Calculated properties

- La5Sn2OSe (P4/mmm): r²SCAN+rVV10 electric field gradient Vzz at Se -11.9 ×10²¹ V/m², EFG asymmetry (Se) 0.00